{"compound": "Y6IrCl10", "space_group": "#2", "method": "r2SCAN meta-GGA", "Curie temperature [K]": 7.0, "mean field temperature [K]": 44, "Curie Weiss temperature [K]": 44, "magnon bandwidth [meV]": 186}
{"compound": "Sr2MgSbO6", "space_group": "#148", "method": "r2SCAN meta-GGA", "Curie temperature [K]": 125, "mean field temperature [K]": 177, "Curie Weiss temperature [K]": 177, "magnon bandwidth [meV]": 782}
{"compound": "Ca2GaMoO6", "space_group": "#14", "method": "r2SCAN+U", "Curie temperature [K]": 15, "mean field temperature [K]": 20, "Curie Weiss temperature [K]": 20, "magnon bandwidth [meV]": 17, "spin wave stiffness [meV Å²]": 46, "exchange stiffness [pJ/m]": 0.16}
{"compound": "KMn(SO4)2", "space_group": "P-1", "method": "r2SCAN+U", "Curie temperature [K]": 5.1, "mean field temperature [K]": 11, "Curie Weiss temperature [K]": 11, "magnon bandwidth [meV]": 2.2}
{"compound": "Sc3Co2Cu", "space_group": "#123", "method": "r2SCAN meta-GGA", "Curie temperature [K]": 591, "mean field temperature [K]": 747, "Curie Weiss temperature [K]": 747}
{"compound": "Cs2AcU3O12", "space_group": "#166", "method": "r2SCAN meta-GGA", "Curie temperature [K]": 24, "mean field temperature [K]": 40, "Curie Weiss temperature [K]": 40, "magnon bandwidth [meV]": 327}
{"compound": "CsPtTeO6", "space_group": "#149", "method": "r2SCAN meta-GGA", "Curie temperature [K]": 14, "mean field temperature [K]": 25, "Curie Weiss temperature [K]": 25}
{"compound": "vanadium dioxide (VO2)", "space_group": "#87", "method": "r2SCAN+U", "Curie temperature [K]": 105, "mean field temperature [K]": 150, "Curie Weiss temperature [K]": 150, "magnon bandwidth [meV]": 117, "spin wave stiffness [meV Å²]": 120, "exchange stiffness [pJ/m]": 1.3, "expt.": "VO2 (rutile, P42/mnm): Curie-Weiss temperature -720 K (magnetic susceptibility)"}